Crystal, Symmetry, Functional, Unit-cell volume (9 atoms) [Å³], Volume per atom [Å³]
Co2Ni7, "P-31m, #162", PET-OMat-S (machine-learned potential), 96.92, 10.77